First-principles data

We ran PET-OMat-S (machine-learned potential) on manganous sulfide in Fm-3m (remark: not the ground state) and found that its volume of the unit cell is 123.0 Å³, its number of formula units Z is 4 and its volume per atom is 15.38 Å³. When AuIn$_{12}$PtSr$_{2}$ in I4/mmm is calculated with HSE03, the cell volume is 852.5 Å³, the number of atoms in the cell is 32 and the volume per atom is 26.64 Å³. When rock salt scandium monoarsenide is calculated with LDA, the conventional cell volume is 153.8 Å³, the number of atoms in the cell is 8 and the volume per atom is 19.22 Å³. We ran r²SCAN+rVV10 on Rb3VTe2S2 in Fmm2 and found that its volume of the unit cell (Z = 4) is 1161 Å³. We ran r²SCAN on Sc3Mg2Pd3 in P4mm and found that its volume of the conventional unit cell (8 atoms) is 149.3 Å³ and its volume per atom is 18.66 Å³. We ran r²SCAN on N$_{2}$Ta$_{3}$Ti in P3m1 and found that its volume of the unit cell is 78.43 Å³, its number of formula units Z is 1 and its volume per atom is 13.07 Å³. When rock salt calcium monoselenide is calculated with r²SCAN, the conventional cell volume is 209.0 Å³, the number of atoms in the cell is 8 and the volume per atom is 26.13 Å³. We ran r²SCAN on GdK$_{4}$Np$_{3}$O$_{12}$ in Im-3m and found that its unit-cell volume (40 atoms) is 628.4 Å³ and its volume per atom is 15.71 Å³. When Cd$_{2}$HgS$_{2}$Se in Imm2 is calculated with PBEsol, the conventional cell volume (Z = 2) is 313.7 Å³. When SSeSi in Pmm2 is calculated with MACE-MPA-0+D3(BJ) (machine-learned potential), the unit-cell volume (3 atoms) is 70.26 Å³. When beta′-NbRu is calculated with PBE+SOC, the unit-cell volume is 32.17 Å³ and the number of atoms in the cell is 2. When Cl$_{2}$Cu$_{4}$La$_{5}$O$_{4}$P$_{4}$ in I4/mmm is calculated with r²SCAN, the volume of the conventional unit cell is 675.3 Å³ and the number of formula units Z is 2. We ran r²SCAN on Fe3Co9Si4 in P63/mmc and found that its unit cell volume is 346.6 Å³ and its number of atoms in the cell is 32. When CSc$_{3}$Zn in Pm-3m is calculated with MS0, the unit-cell volume (Z = 1) is 92.29 Å³. When AsGa$_{4}$P$_{3}$ in P-4m2 is calculated with PET-OMAD-S (machine-learned potential), the unit cell volume is 165.8 Å³ and the number of formula units Z is 1. When Pd2F5 in C2/c is calculated with r²SCAN, the cell volume V (28 atoms) is 376.5 Å³.